Calculations on Ag₂PrGe₂ (space group I4/mmm) with r2SCAN yield an optical reflectivity R at 450 nm of 46 %, an optical reflectivity R at 550 nm of 47 %, an optical reflectivity R at 633 nm of 47 % and an optical reflectivity R at 650 nm of 48 %.
With r2SCAN+rVV10, we obtain for InY₃Te₆ (space group Cmc2₁) a me* of 0.63 m_0.
Calculations on PbH₂F₄ (space group Fddd) with r2SCAN yield an E above hull of 0.0 meV per atom, an energy of cohesion of 3.64 eV/atom, a volumetric mass density of 5.22 g/cc and a formation energy with SOC of -2.006 eV/atom.
Calculations on SnMnPb₂Br₈ (space group P2/m) with r2SCAN+U+rVV10 yield a Mn-site μ_spin magnitude (incl. SOC) of 4.56 μ_B.
Calculations on WTiCa₂O₆ (space group P2₁/c) with r2SCAN+U yield a volumetric mass density of 5.83 g/cc and a formation energy with respect to competing phases of 51 meV per atom.
Calculations on Ni₁₃Ce₃B₂ (space group P6/mmm) with r2SCAN yield an average Bader charge of Ce of 1.45 e, an average Bader charge of Ni of -0.28 e and an average Bader charge of B of -0.34 e.
With r2SCAN, we obtain for Ba2Zn2(PO4)2(TeO3) (space group P21/c) a me* (DOS) of 9.4 m_0, an effective density of states in the conduction band at 300 K of 7.2e+20 cm^-3, a splitting between the lowest and second-lowest conduction bands of 0.00 eV, a hole mass of 6.7 m_0, a density-of-states mass md* for holes of 8.6 m_0 and a hole effective density of states (Nv) at 300 K of 6.3e+20 cm^-3.
With r2SCAN, we obtain for GaAgSc₃ (space group Cmcm) a C11 of 141 GPa, a C12 of 63.2 GPa, a C13 of 36.3 GPa, a C22 of 101 GPa, a C23 of 62.4 GPa and a C33 of 135 GPa.